First-principles data

Crystal	Space group	Theory	Result
CuMn4Hf5	P4/mmm	r²SCAN	unit cell volume (10 atoms) 167.2 Å³
SnPd2Mg	Fm-3m	r²SCAN	unit cell volume 267.3 Å³; number of atoms in the cell 16
barium-I	-	BEEF-vdW	unit cell volume 124.9 Å³; number of atoms in the cell 2
SnHf	Pm-3m	MACE-MPA-0 (machine-learned potential)	unit cell volume 45.00 Å³; number of formula units Z 1; volume per atom 22.50 Å³
BiPtMn	P4_2/mmc	r²SCAN	unit cell volume (Z = 2) 133.6 Å³
InAu4	I4/m	HISS+SOC	unit cell volume (10 atoms) 179.0 Å³
InMo6As	Pm-3	PET-OMAD-S (machine-learned potential)	unit cell volume (Z = 1) 123.7 Å³
Ta5Al	Cmmm	GGA-PBEsol	unit cell volume 207.7 Å³; number of atoms in the cell 12
AgMgBaGe2	I-4m2	GGA-PBEsol	unit cell volume 228.7 Å³; number of atoms in the cell 10; volume per atom 22.87 Å³
In3AlSb4	Amm2	GGA-PBEsol	unit cell volume 530.5 Å³; number of atoms in the cell 16
4H-silicon	-	GFN1-xTB (tight binding)	unit cell volume 176.0 Å³; number of atoms in the cell 8
NaFe2As2	I4/mmm	r²SCAN	unit cell volume (10 atoms) 193.9 Å³